Crystal; Case; Functional; Remark; Result
glassy HfO2; interstitial Fe (Fe_i); HSE06; "this method missed its lab check; a learned potential made the glass"; "std. dev. over sites, vertical level vs. VBM, +4 → +3 0.23 eV; std. dev. over sites, vertical level vs. VBM, +3 → +2 0.43 eV; std. dev. over sites, vertical level vs. VBM, +2 → +3 0.23 eV; std. dev. over sites, vertical level vs. VBM, +2 → +1 0.10 eV; std. dev. over sites, vertical level vs. VBM, +1 → +2 0.25 eV; std. dev. over sites, vertical level vs. VBM, 0 → +1 0.32 eV"
glassy Al2O3; interstitial Pt (Pt_i); HSE06; "this method missed its lab check; a learned potential made the glass"; "std. dev. over sites, vertical level vs. VBM, +3 → +2 0.66 eV; std. dev. over sites, vertical level vs. VBM, +2 → +1 0.24 eV; std. dev. over sites, vertical level vs. VBM, +1 → +2 0.37 eV; std. dev. over sites, vertical level vs. VBM, +1 → 0 0.33 eV; std. dev. over sites, vertical level vs. VBM, 0 → +1 0.38 eV; std. dev. over sites, vertical level vs. VBM, -1 → 0 0.36 eV"
glassy AlN; interstitial Cl (Cl_i); HSE06; "this method missed its lab check in oxides; a learned potential made the glass"; std. dev. over sites, vertical level vs. VBM, 0 → -1 0.18 eV
amorphous Ta2O5; Cr on Ta's site; HSE06; "this method missed its lab check; a learned potential made the glass; often inside a band"; "std. dev. over sites, vertical level vs. VBM, 0 → +1 0.22 eV; std. dev. over sites, vertical level vs. VBM, -2 → -3 0.10 eV"
glassy SiN1.333; B atom occupying a Si site (B_Si); HSE06; "this method missed its lab check in oxides; a learned potential made the glass; only 3 of 6 sites gave a value"; std. dev. over sites, vertical level vs. VBM, 0 → -1 0.25 eV
amorphous Sc2O3; holes trapped by the film itself; HSE06; "this method missed its lab check; a learned potential made the glass"; std. dev. over sites, vertical level vs. VBM, +1 → 0 0.29 eV
amorphous Y2O3; Au on Y's site; HSE06; "this method missed its lab check; a learned potential made the glass; only 2 of 6 sites gave a value"; std. dev. over sites, vertical level vs. VBM, 0 → +1 0.23 eV
amorphous HfAl2O5; Cd on Al's site; HSE06; "this method missed its lab check; a learned potential made the glass; only 3 of 6 sites gave a value"; std. dev. over sites, vertical level vs. VBM, 0 → -1 0.57 eV
amorphous Zr2Al2O7; interstitial Br; HSE06; "this method missed its lab check; a learned potential made the glass; only 3 of 6 sites gave a value"; std. dev. over sites, vertical level vs. VBM, -1 → 0 0.36 eV
amorphous GeO2; Ni on Ge's site; HSE06; "this method missed its lab check; a learned potential made the glass; often inside a band"; "std. dev. over sites, vertical level vs. VBM, 0 → +1 0.10 eV; std. dev. over sites, vertical level vs. VBM, -1 → -2 0.19 eV"
glassy LaAlO3; interstitial Cu (Cu_i); HSE06; "this method missed its lab check; a learned potential made the glass; only 2 of 6 sites gave a value"; std. dev. over sites, vertical level vs. VBM, +2 → +3 0.05 eV
glassy ZrO2; interstitial Au (Au_i); HSE06; "this method missed its lab check; a learned potential made the glass"; std. dev. over sites, vertical level vs. VBM, -1 → 0 0.27 eV
glassy Si4N2O5; O self-interstitial (O_i); HSE06; "this method missed its lab check in oxides; a learned potential made the glass; HSE06 spreads holes too much in silica"; std. dev. over sites, vertical level vs. VBM, -1 → -2 0.78 eV
glassy Al3NO3; Ga atom occupying an Al site (Ga_Al); HSE06; "this method missed its lab check in oxides; a learned potential made the glass; only 3 of 6 sites gave a value; often inside a band"; std. dev. over sites, vertical level vs. VBM, -1 → -2 0.41 eV
glassy WO3; electrons trapped by the film itself; HSE06; "this method missed its lab check; a learned potential made the glass"; "std. dev. over sites, vertical level vs. VBM, -1 → 0 0.22 eV; std. dev. over sites, vertical level vs. VBM, -2 → -1 0.22 eV"
glassy HfSiO4; interstitial Pt (Pt_i); HSE06; "this method missed its lab check; a learned potential made the glass"; "std. dev. over sites, vertical level vs. VBM, +3 → +2 0.30 eV; std. dev. over sites, vertical level vs. VBM, +2 → +1 0.84 eV; std. dev. over sites, vertical level vs. VBM, +1 → +2 0.21 eV; std. dev. over sites, vertical level vs. VBM, +1 → 0 0.51 eV; std. dev. over sites, vertical level vs. VBM, 0 → +1 0.16 eV; std. dev. over sites, vertical level vs. VBM, -1 → 0 0.57 eV"